Calculated properties

CrCuIn2S4 in Amm2, orthorhombic was studied in DFT-r2SCAN, where its ΔHf equals -0.6 eV per atom.
Within DFT-r2SCAN, RbIrSbO6 in P312 is found to have a m*_DOS (electrons) of 2.8 m0, a conduction-band effective DOS at room temperature of 1.1e+20 cm⁻³, a CB1–CB2 separation within the CBM spin channel of 0.46 eV, a hole effective mass of 7.0 m0, a m*_DOS,h of 8.1 m0 and a valence-band effective DOS at room temperature of 5.8e+20 cm⁻³.
Within DFT-r2SCAN, Co2HfThH6 in R-3m, rhombohedral is found to have a ΔHf of -0.5 eV per atom.
Electrons in NaZn(CO3)(OH) in Pc was studied in HSE06 + SOC, where its Seebeck coefficient at 600 K and a carrier concentration of 1e+18 cm⁻³ equals -501 uV/K, its Seebeck coefficient at 600 K and a carrier concentration of 1e+19 cm⁻³ equals -305 uV/K and its Seebeck coefficient at 600 K and a carrier concentration of 1e+20 cm⁻³ equals -129 uV/K.